First-principles data

When Tl3PrSm2Se6 (C2/m) is calculated with HSE06 hybrid DFT (remark: 4f levels left out), the calculated band gap is 1.65 eV.

When Sr4Pd3Cu (Pmm2) is calculated with r2SCAN meta-GGA, the nearest neighbours (Pd–Cu) is 2.59 Å, the nearest neighbours (Pd–Pd) is 2.80 Å, the nearest neighbours (Sr–Pd) is 3.12 Å and the nearest neighbours (Sr–Cu) is 3.14 Å.

We ran r²SCAN+rVV10 on Y$_{4}$Te$_{5}$Se (C2/m, no. 12) and found that its states at the Fermi level is 0.059 per eV per atom.

When a substitutional W impurity at the Al site in a-Al$_{20}$La$_{20}$O$_{60}$ (site average, Fermi energy at the valence-band edge, relative to body-centred cubic tungsten and face-centred cubic aluminum) is calculated with r2SCAN meta-GGA (remark: the same calculation in HSE06 failed its lab check; a learned potential made the glass), the formation energy (charge +3) is -1.41 eV, the formation energy (charge +2) is 0.46 eV, the formation energy (charge +1) is 2.93 eV, the formation energy (charge 0) is 5.69 eV and the formation energy (charge -1) is 9.06 eV.

We ran r2SCAN meta-GGA on Ag$_{17}$Mg$_{54}$ (Immm, no. 71) and found that its permittivity at 633 nm (ε1) is -26 and its permittivity at 633 nm (ε2) is 18.

When MnCuAuGa (F-43m) is calculated with r2SCAN meta-GGA, the unscreened plasma energy of free electrons is 6.94 eV, the lowest plasmon is 13.53 eV, the plasmonic quality −ε1/ε2 at 633 nm is 0.61, the sunlight absorbed by an opaque piece is 36 %, the daylight through a 10 nm film is 38 % and the mean interband ε2 from 800 to 2500 nm is 18.

When RhAsP (P2$_{1}$, no. 4) is calculated with r2SCAN meta-GGA, the mean Bader charge (Rh) is -0.06 e, the mean Bader charge (As) is 0.11 e and the mean Bader charge (P) is -0.05 e.

When ScOI (C2/m, no. 12) (for T = 600 K) is calculated with r²SCAN+rVV10, the cubic forces at classical thermal displacements percent of harmonic is 21, the four phonon percent of heat carrying phonons scattering is 20 and the tunnelling percent of conductivity is 14.

We ran r²SCAN+D4 on the (001) surface of La4Ag2O (I4/mmm) (15.1 Å film) and found that its density of states within about 0.2 eV of the Fermi level is 0.834 states/eV per atom.

When AcNF (C2/m) is calculated with r2SCAN meta-GGA, the energy above hull is 53 meV/atom, the cohesive energy is 5.69 eV/atom, the density is 8.55 g/cm³ and the formation energy with spin-orbit coupling is -2.619 eV/atom.

We ran r2SCAN meta-GGA on Pt$_{8}$PdCa$_{3}$ (R3m, no. 160) and found that its states at the Fermi level per eV per atom of its element (Ca 3d) is 0.11, its states at the Fermi level per eV per atom of its element (Pd 4d) is 0.28 and its states at the Fermi level per eV per atom of its element (Pt 5d) is 0.43.

We ran r²SCAN with spin–orbit coupling on K$_{3}$SiTe$_{3}$ (C2/m, no. 12) and found that its valence spin splitting is 0.00 meV, its valence spin splitting coefficient α is 0.00 eV Å, its conduction spin splitting is 0.00 meV and its conduction spin splitting coefficient α is 0.00 eV Å.